{"formula": "FePSe", "sg": "P21/c", "xc": "DFT (r2SCAN)", "E_CB2 − E_CB1 [eV]": 0.60}